Computed values

Calculations on a crystalline Ta3Pt/amorphous hafnium silicate stack, with 4.5 O/nm² at the interface with r²SCAN with HSE06 band edges (remark: a learned potential made the glass; doubtful) yield a p-type Schottky barrier height of 4.221 eV.

Calculations on bromine incorporated on the sulfur sublattice (site 1 of 4) in InYGeS4 (space group P21) (1 in 16) with LAK yield a total magnetization of the cell of 1 Bohr magnetons and a max. atomic spin moment ms of 0.286 Bohr magnetons.

With DFT-r2SCAN, we obtain for Ru2MgS3 (space group I4/mmm) an atomic volume of 19.4 Å³/atom.

Calculations on Mg2La3Ge4 (space group C2/m) with DFT-r2SCAN yield a worst-axis ρ0λ of 76.0 ×10⁻¹⁶ Ω m².